Simulation summary

tetragonal TmAgTe2, holes; HSE06; (PF/τ)_max (300 K) 6.2 ×10¹⁰ W/(m K² s); (PF/τ)_max (600 K) 26 ×10¹⁰ W/(m K² s); (PF/τ)_max (900 K) 55 ×10¹⁰ W/(m K² s)
hexagonal Sb2Te; r2SCAN+rVV10; V/N 31.8 A^3/atom